First-principles data

crystal; symmetry; functional; result
chromium(II) fluoride (CrF2); P2_1/c, no. 14; r2SCAN+U+rVV10; "unit-cell volume 221.0 Å³; number of formula units Z 6"
HgAt2; P42/nmc; PET-MAD-S 1.6+D3(BJ) (machine-learned potential); "unit cell volume 258.0 Å³; number of formula units Z 2; volume per atom 43.00 Å³"